First-principles data

| Crystal | Symmetry | Theory | Volume of the unit cell (hexagonal axes, 21 atoms) [Å³] | Volume per atom [Å³] |
|---|---|---|---|---|
| O4 Sc2 Zn1 | R3m, No. 160 | SOGGA11 | 266.5 | 12.69 |